Simulation summary

r2SCAN predicts that rhombohedral MgHfZr₂ (space group R3m, #160) has a dNN(Hf–Zr) of 3.14 angstrom and a shortest Mg–Mg bond length of 3.18 angstrom. r2SCAN predicts that Ta5Al3 (space group C2/m) has a shortest Al–Al bond length of 2.55 angstrom, a shortest Ta–Ta bond length of 2.55 angstrom and a dNN(Ta–Al) of 2.73 angstrom. r2SCAN gives rhombohedral Sr₃ZnRhO₆ (space group R3̄c, #167) a dNN(Rh–O) of 2.01 angstrom, a dNN(Zn–O) of 2.19 angstrom and a dNN(Sr–O) of 2.48 angstrom. r2SCAN predicts that monoclinic Sr₁₃Si₁₄O (space group C2/m, #12) has a shortest Si–Si bond length of 2.37 angstrom, a dNN(Sr–O) of 2.41 angstrom and a dNN(Sr–Si) of 3.23 angstrom. r²SCAN+rVV10 predicts that tetragonal Rb₂Na₂TeSe (space group P4mm, #99) has a dNN(Na–Se) of 2.96 angstrom, a dNN(Na–Te) of 3.09 angstrom, a dNN(Rb–Se) of 3.50 angstrom and a dNN(Rb–Te) of 3.62 angstrom. r²SCAN+rVV10 predicts that triclinic C₁₅H₁₄CoN₂O₄ (space group P1̄, #2) has a dNN(H–C) of 1.08 angstrom, a dNN(C–O) of 1.26 angstrom, a dNN(N–C) of 1.34 angstrom, a shortest C–C bond length of 1.38 angstrom and a dNN(Co–O) of 2.02 angstrom. r2SCAN gives tetragonal Zr₂Ir (space group I4/mcm, #140) a dNN(Zr–Ir) of 2.80 angstrom. r2SCAN gives tetragonal Ba₂MgAg₇ (space group P4̄m2, #115) a shortest Ag–Ag bond length of 2.75 angstrom, a dNN(Mg–Ag) of 2.80 angstrom and a dNN(Ba–Ag) of 3.52 angstrom.